Calculations on Nb2VW3 (P4/mmm) with MACE-MPA-0 (machine-learned potential) yield a unit cell volume (Z = 1) of 97.96 Å³.

Calculations on GeNb2Te4 (#14) with r²SCAN+rVV10 yield a unit cell volume (14 atoms) of 372.0 Å³.

Calculations on KTlO (C2/m) with r²SCAN+rVV10 yield a unit cell volume (12 atoms) of 272.4 Å³.

With rev-vdW-DF2, we obtain for cuprostibite (Cu2Sb) a unit cell volume of 98.58 Å³ and a number of formula units Z of 2.

Calculations on CdHg2S5SeZn3 (#8) with r²SCAN+SOC yield a unit cell volume of 548.8 Å³ and a number of atoms in the cell of 24.

Calculations on LaTaO4 (Pbcm) with r2SCAN meta-GGA yield a unit cell volume (48 atoms) of 664.8 Å³.

Calculations on CeCu3Mn4O12 (Im-3) with r²SCAN+U yield a unit cell volume of 392.8 Å³ and a number of atoms in the cell of 40.

With DFT (PBEsol), we obtain for LiMgSi (#216) a unit cell volume of 239.8 Å³ and a number of atoms in the cell of 12.

Calculations on PdCu2Zn2 (Immm) with r2SCAN meta-GGA yield a unit cell volume (Z = 2) of 130.1 Å³ and a volume per atom of 13.01 Å³.

Calculations on L21 Fe2MnSi with DFT (PBEsol) yield a unit cell volume (Z = 4) of 168.5 Å³.

With r²SCAN+rVV10, we obtain for BaSe2Tl2 (#166) a unit cell volume (hexagonal axes, Z = 3) of 499.8 Å³ and a volume per atom of 33.32 Å³.

With SCAN, we obtain for CuPt (#194) a unit cell volume of 58.74 Å³, a number of atoms in the cell of 4 and a volume per atom of 14.69 Å³.

Calculations on O9Pb3SnTi2 (#99) with SevenNet-l3i5 (machine-learned potential) yield a unit cell volume of 217.9 Å³ and a number of formula units Z of 1.

With r²SCAN+rVV10, we obtain for C2GeV4Zn (#187) a unit cell volume of 93.75 Å³ and a number of atoms in the cell of 8.

Calculations on Ba2O6PbTi (#225) with SevenNet-l3i5 (machine-learned potential) yield a unit cell volume of 589.5 Å³ and a number of formula units Z of 4.

Calculations on Ca2Cl5Cu (#12) with r²SCAN+rVV10 yield a unit cell volume of 437.1 Å³ and a number of atoms in the cell of 16.

With DFT (PBE), we obtain for α-cristobalite O2Si (#92) a unit cell volume of 183.2 Å³ and a number of formula units Z of 4.

With DFT (PBEsol), we obtain for Ca3CoMn2Ru3Sb6 (#22) (remark: doubtful) a unit cell volume of 1245 Å³ and a number of atoms in the cell of 60.

Calculations on In3Sr2 (#43) with r2SCAN meta-GGA yield a unit cell volume (40 atoms) of 1280 Å³.

With LAK, we obtain for GdCd4O(BO3)3 (Cm) a unit cell volume (Z = 2) of 446.8 Å³.

Calculations on Ti3VCo4 (P4/mmm) with r2SCAN meta-GGA yield a unit cell volume of 104.1 Å³, a number of atoms in the cell of 8 and a volume per atom of 13.01 Å³.

Calculations on Al2Ca2F2GeO8Si (#5) with SevenNet-0+D3(BJ) (machine-learned potential) yield a unit cell volume of 358.4 Å³ and a number of formula units Z of 2.

Calculations on Cs2HgI6Sn (#148) with DFT (PBEsol) yield a unit cell volume (hexagonal axes, 30 atoms) of 1296 Å³ and a volume per atom of 43.19 Å³.

With r²SCAN+U, we obtain for Al2Cr3LiO8 (#160) a unit cell volume (hexagonal axes, Z = 3) of 403.6 Å³.